Calculated properties

Calculations on Au$_6$Sb$_3$Te$_2$Se (Cm, no. 8) with LDA yield a volume of the unit cell (Z = 2) of 538.5 Å³ and a volume per atom of 22.44 Å³.